Calculated properties

Task: estimate the r²SCAN result for Nb5V2Mo4 (C2/m) (remark: metallic, and in good metals electrons carry most of the heat).
Answer: bulk/shear modulus ratio 4.18, longitudinal sound velocity 5.55 km s⁻¹, speed of sound (transverse waves) 2.36 km s⁻¹, average speed of sound 2.67 km s⁻¹, TD 314 K and theoretical minimum κL 0.89 W m⁻¹ K⁻¹

Task: estimate the r2SCAN + spin-orbit coupling result for n-type carriers in Ga2TeSe2 (I41md).
Answer: Seebeck coefficient at 300 K and a carrier concentration of 1e+18 cm⁻³ -501 uV/K, Seebeck coefficient at 300 K and a carrier concentration of 1e+19 cm⁻³ -306 uV/K, Seebeck coefficient at 300 K and a carrier concentration of 1e+20 cm⁻³ -139 uV/K and Seebeck coefficient at 300 K and a carrier concentration of 1e+21 cm⁻³ -44 uV/K

Q: What does r2SCAN+rVV10 give for K3CeU2S6 (C2/m)?
A: The convex hull distance ΔE_hull is 0.0 meV atom⁻¹, the cohesion energy is 5.03 eV per atom, the mass density is 4.70 g/cm3 and the formation energy per atom including spin-orbit coupling is -1.885 eV per atom.

Q: What does r²SCAN give for BaMgZnAl2 (Imm2)?
A: The density of states at the Fermi level is 0.42 per eV per atom.

Q: What does r²SCAN give for NaFe4As12 (Im-3)?
A: The modulus of rigidity (G) is 79 GPa and the Young's modulus of elasticity is 189 GPa.

Task: estimate the GGA-PBEsol result for Ta2CrGe3C6 (P3m1).
Answer: bulk modulus B0 188 GPa

Task: estimate the r2SCAN+U+rVV10 result for KTlFe2Cl8 (C2/m).
Answer: electron effective mass for density of states calculations 19 m₀, NC (300 K) 2.1e+21 cm⁻³, energy difference from the first conduction band to the next with the same spin 0.00 eV, effective mass of a hole (m*h) 5.7 m₀, m*_DOS,h 5.3 m₀ and effective valence band density of states (300 K) 3e+20 cm⁻³

Task: estimate the r2SCAN+rVV10 result for C12H13NO2 (P21).
Answer: elastic tensor component C11 20.1 GPa, elastic tensor component C12 8.6 GPa, elastic tensor component C13 8.2 GPa, elastic tensor component C22 12.8 GPa, elastic tensor component C23 6.1 GPa and elastic tensor component C33 15.1 GPa

Q: What does r2SCAN+D3(BJ) give for YGe2TaO8 (I-4m2)?
A: The lowest q = 0 optical phonon frequency ν_opt (minus sign if imaginary) is 83.31 1/cm, the average high-frequency dielectric constant is 4.149, the direction-averaged n(0) is 2.037 and the double refraction (ne − no) is 0.130.

Q: What does r²SCAN give for Ce4N2Se3 (C2/c) (at 600 K)?
A: The κL,a is 1.1 W m⁻¹ K⁻¹, the b-direction phonon thermal conductivity kph is 1.3 W m⁻¹ K⁻¹ and the lattice thermal conductivity κl in the c direction is 1.1 W m⁻¹ K⁻¹.

Q: What does r²SCAN give for RbTl2MgF5 (Immm)?
A: The electron band mass is 0.68 m₀.

Q: What does r²SCAN give for SrMgAsH (P3m1)?
A: The mass density is 3.832 g/cm3, the mean nearest-neighbor separation is 2.245 Å, the lattice constant a is 4.387 Å, the unit-cell parameter c is 4.883 Å and the mean first-shell distance at the Mg site is 1.924 Å.

Task: estimate the r²SCAN result for Cu2CdSiSe2S2 (Fmm2) (remark: signs depend on the cell's orientation).
Answer: Pockels coefficient r42 -2.49 pm/V, Pockels coefficient r23 -2.14 pm/V, Pockels coefficient r51 1.18 pm/V, Pockels coefficient r33 -0.96 pm/V and Pockels coefficient r13 0.78 pm/V

Q: What does TM give for Cu3Ni2 (C2/m) (on the lattice of Mo3Ni2)?
A: The average DOS within approximately ±0.2 eV of the Fermi level is 1.053 states/eV per atom.

Task: estimate the AM05 result for C15 NbCr2.
Answer: reflectivity at 589 nm 66.56 %, index of refraction at 589 nm 4.849, imaginary refractive index (589 nm) 4.877, index of refraction at 193 nm 0.881 and imaginary refractive index (193 nm) 2.754

Q: What does r²SCAN give for TaNbC2 (P4/mmm)?
A: The energy below which phonons contribute half of the electrical resistivity at 77 K is 15 meV.